Calculated properties

Calculations on ScAlN2 [C2/m] with B3LYP yield a calculated direct gap Eg,dir of 3.344 eV.
Calculations on Cs3NbSe2S2 [Fmm2] with Boltzmann transport with scattering in proportion to the density of states (r2SCAN's bands fitted to HSE06's, with spin-orbit coupling) yield a Seebeck coefficient α with DOS-proportional scattering at an n-type doping level of 10²¹ cm⁻³ and 600 K of -33 uV/K and a p-type Seebeck coefficient S (p = 10²¹ cm⁻³, T = 600 K, τ⁻¹ ∝ DOS) of 84 uV/K.